Simulation summary

formula & space group & theory & remark & E$_{mix}$ (ref. CrIr$_3$ and CrRu$_3$, both Pm$\bar{3}$m) [meV per atom] \\
\hline
Cr$_2$Ir$_5$Ru & I4/mmm, tetragonal & WC & doubtful: it includes the strain energy of another functional's geometry & -16.00 \\